{"formula": "Ag₆(TeO₆)(O₂)", "sg": "R3̄", "xc": "r2SCAN", "shear modulus G [GPa]": 10.9, "Young's modulus [GPa]": 30.4, "Poisson ratio": 0.39, "density ρ [g/cm³]": 7.20, "bulk modulus of elasticity [GPa]": 45.2, "elastic anisotropy index Aᵁ": 2.1}
{"formula": "Mg2MnRh3", "sg": "Cmmm", "xc": "r2SCAN", "shear modulus G [GPa]": 75.9, "Young's modulus [GPa]": 193, "Poisson ratio": 0.27, "density ρ [g/cm³]": 7.93, "bulk modulus of elasticity [GPa]": 141, "elastic anisotropy index Aᵁ": 0.32}
{"formula": "LaCoSi", "sg": "P2₁/c", "xc": "r2SCAN", "shear modulus G [GPa]": 30.0, "Young's modulus [GPa]": 79.6, "Poisson ratio": 0.33, "density ρ [g/cm³]": 6.38, "bulk modulus of elasticity [GPa]": 74.0}
{"formula": "NiPtBi₂", "sg": "P3̄m1", "xc": "r2SCAN", "shear modulus G [GPa]": 36.1, "Young's modulus [GPa]": 97.6, "Poisson ratio": 0.35, "density ρ [g/cm³]": 13.2, "bulk modulus of elasticity [GPa]": 108, "elastic anisotropy index Aᵁ": 0.42}
{"formula": "Pd₂ZrIn", "sg": "Fm3̄m", "case": "non-spin-polarized", "xc": "r2SCAN", "shear modulus G [GPa]": 35.6, "Young's modulus [GPa]": 99.2}
{"formula": "Cr₃MnRh₄", "sg": "I4/mmm", "xc": "r2SCAN", "shear modulus G [GPa]": 96.4, "Young's modulus [GPa]": 246, "Poisson ratio": 0.28, "density ρ [g/cm³]": 9.48, "bulk modulus of elasticity [GPa]": 182, "elastic anisotropy index Aᵁ": 1.3}
{"formula": "Ni₆Co₃S₈", "sg": "Imm2", "xc": "r2SCAN", "shear modulus G [GPa]": 42.4, "Young's modulus [GPa]": 110, "Poisson ratio": 0.30, "density ρ [g/cm³]": 5.30, "bulk modulus of elasticity [GPa]": 92.5, "elastic anisotropy index Aᵁ": 0.35}
{"formula": "Co2ZnGe", "sg": "Fm-3m", "xc": "r2SCAN", "shear modulus G [GPa]": 84, "Young's modulus [GPa]": 219}